Sr3ZnCoO6 (space group C2/c, monoclinic) | r²SCAN+U | elastic constant (C46): -15.2 GPa